When Ta2RuN3 (#189) is calculated with DFT-PBEsol, the unit-cell volume is 65.23 Å³ and the number of atoms in the cell is 6.
When Cs4CrS4 (#217) is calculated with DFT-PBE, the unit cell volume is 1190 Å³ and the number of formula units Z is 2.
We ran PET-OMAD-S (machine-learned potential) on Ta2MoLi (Fm-3m) and found that its cell volume is 251.2 Å³ and its number of atoms in the cell is 16.
We ran DFT-r2SCAN on Sc4Al2O9 (P21/c) and found that its unit cell volume (Z = 4) is 690.6 Å³ and its volume per atom is 11.51 Å³.
We ran DFT-r2SCAN on Be24C9N4 (#164) and found that its unit-cell volume is 253.1 Å³ and its number of atoms in the cell is 37.
When Ag6InAu (#123) is calculated with PET-OMat-S (machine-learned potential), the cell volume V is 147.1 Å³ and the number of formula units Z is 1.
We ran DFT-PBEsol on TiAlCo2 (#123) and found that its unit cell volume is 47.71 Å³, its number of atoms in the cell is 4 and its volume per atom is 11.93 Å³.
We ran DFT-r2SCAN on RbNaAu5 (#166) and found that its unit-cell volume (hexagonal axes, 42 atoms) is 1131 Å³ and its volume per atom is 26.94 Å³.
We ran DFT-PBEsol on Cu2GaScSe4 (#82) and found that its unit cell volume (16 atoms) is 361.0 Å³.
When BaAc2Cu2O6 (#139) is calculated with DFT-r2SCAN, the unit cell volume (Z = 2) is 323.6 Å³.
We ran DFT-r2SCAN on Ti2RhCu2Ge2Si2 (#129) and found that its volume of the conventional unit cell (18 atoms) is 254.5 Å³.
We ran vdW-DF-C09 on LaIBr (#11) and found that its conventional cell volume (Z = 2) is 209.7 Å³ and its volume per atom is 34.94 Å³.
We ran DFT-PBE on double perovskite Cs2InBiBr6 and found that its volume of the conventional unit cell (40 atoms) is 1651 Å³ and its volume per atom is 41.26 Å³.
When Na2AgBi (#63) is calculated with PET-OMAD-S+D3(BJ) (machine-learned potential), the cell volume is 393.5 Å³, the number of formula units Z is 4 and the volume per atom is 24.59 Å³.
We ran DFT-PBE on Al3Ga4As7 (#160) and found that its volume of the unit cell (hexagonal axes, Z = 3) is 993.8 Å³ and its volume per atom is 23.66 Å³.
We ran DFT-r2SCAN on Ba2VO4 (#139) and found that its cell volume V (14 atoms) is 212.3 Å³.